C4H6AuF6N2P [Pa-3], -1% uniaxial strain along [110]; r2SCAN+D3(BJ) (remark: doubtful: the cell may not be fully relaxed); computed lowest direct bandgap: 4.944 eV
barium tetrathiophosphate (Ba$_{3}$P$_{2}$S$_{8}$) [P2$_{1}$/c]; r2SCAN+rVV10; ΔE$_{hull}$: 0.0 meV per atom; cohesive energy E$_{c}$: 4.47 eV per atom; density: 3.64 g cm⁻³
CaMg$_{5}$N$_{2}$Bi$_{2}$ [I4/mmm]; PBEsol; CBM effective mass: 0.04 m_e
AuAlSe2 [C2/c]; HSE06; computed bandgap: 1.56 eV